* Zr2IBrCl2 (Pm, no. 6): r²SCAN+rVV10 unit cell volume 149.6 Å³, number of formula units Z 1
* CaV2O6 (C2/m, no. 12): DFT-PBEsol (remark: doubtful) unit cell volume (18 atoms) 269.6 Å³, volume per atom 14.98 Å³